Calculated properties

MgPbP₂ (I4̄2d, no. 122) by PBEsol+D3(BJ) => unit-cell volume (Z = 4) 414.0 Å³
RuSe2 (Pa-3) by rev-vdW-DF2 => unit-cell volume (Z = 4) 213.7 Å³
ordered In₀.₇₅Al₀.₂₅As₀.₅Sb₀.₅ (Cmm2, no. 35) by PBEsol => unit-cell volume (16 atoms) 477.7 Å³
Mg₆SeO₅ (P31m, no. 157) by BLYP => unit-cell volume 174.4 Å³, number of formula units Z 1, volume per atom 14.53 Å³
AlB₂N₂P (Cm, no. 8) by r2SCAN+rVV10 => unit-cell volume (12 atoms) 160.0 Å³
TaNbW₈Mo₂ (Cm, no. 8) by PBEsol (remark: doubtful: it relaxed to a cell whose proportions differ from the given one's by over 8%) => unit-cell volume 381.1 Å³, number of formula units Z 2
TaCr₇Co₄As₁₂ (Pm, no. 6) by PBE => unit-cell volume 360.0 Å³, number of formula units Z 1, volume per atom 15.00 Å³
NaAgSe (Cmcm, no. 63) by r2SCAN+rVV10 => unit-cell volume 266.8 Å³, number of atoms in the cell 12, volume per atom 22.23 Å³